Simulation summary

Formula; Symmetry; Functional; Result
CaLu2O4; Pnma; r2SCAN; "CV at 50 K 26.6 J/(mol K); CV at 100 K 67.2 J/(mol K); CV at 200 K 119.7 J/(mol K); CV at 298 K 144.2 J/(mol K); CV at 600 K 165.9 J/(mol K); CV at 1000 K 171.5 J/(mol K)"
KCN7; P21/c; r2SCAN; "50 K vibrational entropy 29.7 J/(mol K); 100 K vibrational entropy 72.9 J/(mol K); 200 K vibrational entropy 135.9 J/(mol K); 298 K vibrational entropy 182.7 J/(mol K); 600 K vibrational entropy 288.0 J/(mol K); 1000 K vibrational entropy 385.2 J/(mol K)"
YCo2RhB; P4/mmm; r2SCAN; "formation energy relative to the convex hull 123 meV atom⁻¹; cohesive energy (E_coh) 5.43 eV atom⁻¹; DOS at the Fermi level 0.46 per eV per atom; bare electronic specific heat coefficient γ 5.40 mJ/(mol K²); density 7.97 g/cc"
Cu2ZnSnS4; P-42c; r2SCAN; "50 K vibrational entropy 31.2 J/(mol K); 100 K vibrational entropy 87.2 J/(mol K); 200 K vibrational entropy 184.0 J/(mol K); 298 K vibrational entropy 253.6 J/(mol K); 600 K vibrational entropy 386.4 J/(mol K); 1000 K vibrational entropy 486.4 J/(mol K)"